Simulation summary

rhombohedral SrGaB₂O₆ (space group R-3) was studied in r²SCAN+D4, where its calculated VBM–CBM gap equals 0.00 eV. orthorhombic Au₂(SeO₃)₂(SeO₄) (space group Cmc2₁) was studied in r²SCAN+rVV10, where its calculated VBM–CBM gap equals 1.40 eV. rhombohedral Mg₂GaBiO₆ (space group R3) ((10-10) plane strained biaxially by -4.5%, remaining dimensions unchanged) was studied in QSGW, where its calculated VBM–CBM gap equals 4.53 eV. Ta3TiC4 (space group I4/mmm) was studied in DFT-LDA, where its calculated VBM–CBM gap equals 0.00 eV. orthorhombic Ag₃VS₄ (space group Pmn2₁) was studied in HSE06 hybrid DFT, where its calculated VBM–CBM gap equals 1.40 eV. CsMgAgS2 (space group Cmme) was studied in r²SCAN+D3(BJ), where its calculated VBM–CBM gap equals 2.72 eV. Within HSE06 hybrid DFT, alpha-phosphorus sesquisulfide (remark: it relaxed far from the starting structure) is found to have a calculated VBM–CBM gap of 3.79 eV. Within r2SCAN meta-GGA, Y2ScCS2 (space group P63/mmc) is found to have a calculated VBM–CBM gap of 0.00 eV. monoclinic NaPuGe₂Br₈ (space group P2/m) was studied in r²SCAN+rVV10, where its calculated VBM–CBM gap equals 1.06 eV. monoclinic Fr₃Mn₂Cl₈ (space group C2/m) was studied in HSE06 hybrid DFT, where its calculated VBM–CBM gap equals 0.00 eV. Within M05, SiGe3S4Se4 (space group Imm2) is found to have a calculated VBM–CBM gap of 3.16 eV. cubic LiZrPtGa (space group F-43m) was studied in DFT (PBEsol), where its calculated VBM–CBM gap equals 1.41 eV. Within rev-vdW-DF2, trigonal HfTaNbC₃ (space group P3m1) (-1.2% (11-20) biaxial strain) is found to have a calculated VBM–CBM gap of 0.00 eV. Ba3Zn2P4 (space group C2/m) was studied in HISS, where its calculated VBM–CBM gap equals 0.43 eV. Within DSH, tetragonal Na₂TlPO₄ (space group I-42m) is found to have a calculated VBM–CBM gap of 6.17 eV. monoclinic NiRuAs₆ (space group C2/m) was studied in HSE06 hybrid DFT, where its calculated VBM–CBM gap equals 0.00 eV. monoclinic Ca₄AsTe₂Br (space group P2/m) was studied in HSE06 hybrid DFT, where its calculated VBM–CBM gap equals 1.63 eV. Within HSE06 hybrid DFT, UCCl (space group C2/m) is found to have a calculated VBM–CBM gap of 0.00 eV. monoclinic Sr₂PdAg (space group P2₁/m) was studied in r2SCAN meta-GGA, where its calculated VBM–CBM gap equals 0.00 eV. Within optB88-vdW, tetragonal cesium lead tribromide (space group I4/mcm) is found to have a calculated VBM–CBM gap of 1.87 eV. Within B3LYP, cubic Cd₃ZnS₄ (space group P-43m) (under 6 GPa) is found to have a calculated VBM–CBM gap of 2.88 eV. orthorhombic ZrTi₂Co (space group Cmcm) was studied in r2SCAN meta-GGA, where its calculated VBM–CBM gap equals 0.00 eV. Within HSE06 hybrid DFT, monoclinic Tl₃SmBi₂Se₆ (space group C2/m) (remark: 4f levels left out) is found to have a calculated VBM–CBM gap of 1.22 eV. Within r²SCAN+D3(BJ)+SOC, In2Ga2As3Sb (space group P3m1) is found to have a calculated VBM–CBM gap of 0.00 eV.